Simulation summary

Q: What does hybrid DFT (HSE06) give for MoWTe2Se2 (space group P-3m1)?
A: The computed least direct gap is 1.03 eV, the computed band gap with spin-orbit coupling is 0.88 eV and the computed least direct gap with spin-orbit coupling is 0.88 eV.

Q: What does hybrid DFT (HSE06) give for Ba3C4N2 (space group P21/c)?
A: The computed least direct gap is 3.04 eV.

Task: estimate the r²SCAN+rVV10 result for CH7N3O4S (space group P21/c).
Answer: computed least direct gap 6.14 eV

Task: estimate the hybrid DFT (HSE06) result for TmBi2O4I (space group P4/mmm) (remark: 4f levels left out).
Answer: computed least direct gap 2.74 eV

Q: What does hybrid DFT (HSE06) give for RbCu2SnCl8 (space group P-1)?
A: The computed least direct gap is 1.07 eV and the computed band gap with spin-orbit coupling is 1.01 eV.

Task: estimate the hybrid DFT (HSE06) result for CaTi(BO3)2 (space group R-3).
Answer: computed least direct gap 4.91 eV and computed band gap with spin-orbit coupling 4.91 eV

Q: What does hybrid DFT (HSE06) give for DyYO2CN2 (space group P3m1) (remark: 4f levels left out)?
A: The computed least direct gap is 5.19 eV.

Q: What does hybrid DFT (HSE06) give for Mg2KCl5 (space group Cmcm)?
A: The computed least direct gap is 6.07 eV and the computed band gap with spin-orbit coupling is 6.05 eV.

Task: estimate the r²SCAN+rVV10 result for C8H7FO3 (space group C2).
Answer: computed least direct gap 3.68 eV

Q: What does hybrid DFT (HSE06) give for SnBa2F8 (space group C2/m)?
A: The computed least direct gap is 6.73 eV, the computed band gap with spin-orbit coupling is 6.71 eV and the computed least direct gap with spin-orbit coupling is 6.71 eV.

Task: estimate the hybrid DFT (HSE06) result for Tl2ZrB2O6 (space group R-3m).
Answer: computed least direct gap 4.78 eV, computed band gap with spin-orbit coupling 4.52 eV and computed least direct gap with spin-orbit coupling 4.61 eV

Task: estimate the hybrid DFT (HSE06) result for Ru2Mg4LiH13 (space group P63/mmc).
Answer: computed least direct gap 4.53 eV and computed band gap with spin-orbit coupling 4.49 eV